DFT results

Crystal & Symmetry & System & Functional & Remark & Result \\
\hline
cubic cobalt distannide (CoSn2) & Fm-3m, cubic & +1% biaxial strain in the (001) plane, other dimensions held & MACE-MPA-0 (machine-learned potential) & without LO-TO splitting & highest optical phonon frequency at Γ 179 cm⁻¹ \\
tetragonal Mg7BiTe8 & P-4m2, tetragonal & far pair & WC & doubtful: the moment doesn't fit the electron count, so bands are partly filled on this k-mesh & total spin magnetic moment of the cell 1.768 μB; largest atomic spin magnetic moment 0.487 μB \\
trigonal PbCdSSe & P3m1, trigonal & - & DFT-HSE06 & - & computed lowest direct bandgap 2.131 eV \\
eta-uranium(VI) oxide & - & - & r²SCAN shifted to the HSE06 gap+SOC & - & threshold energy for direct absorption of 1 per micrometer 3.39 eV; computed E_onset − Eg 0.09 eV; threshold energy for direct absorption of 10 per micrometer 3.72 eV; absorption coefficient at 589 nm from direct transitions 0.00 per μm; limiting efficiency of a 0.5-micrometre-thick solar cell based on the direct absorption spectrum 1.8 % \\